Calculated properties

Compound	Space group	Theory	Result
Pt9CuGa2	P4/mmm	r²SCAN	interband imaginary permittivity ε″ at 0.5 eV 61; interband imaginary permittivity ε″ at 0.75 eV 51; interband imaginary permittivity ε″ at 1 eV 43; interband imaginary permittivity ε″ at 1.25 eV 28; interband imaginary permittivity ε″ at 1.5 eV 25; interband imaginary permittivity ε″ at 2 eV 36
Sr2Y2Si2O	I4/mmm	r²SCAN	interband imaginary permittivity ε″ at 3 eV 7.7; interband imaginary permittivity ε″ at 5 eV 5.0
Cu2AgAu3	P4/mmm	r²SCAN	interband imaginary permittivity ε″ at 3 eV 7.1; interband imaginary permittivity ε″ at 5 eV 4.6
Mg4In4Sn5	I4/m	r²SCAN	interband imaginary permittivity ε″ at 3 eV 7.6; interband imaginary permittivity ε″ at 5 eV 1.5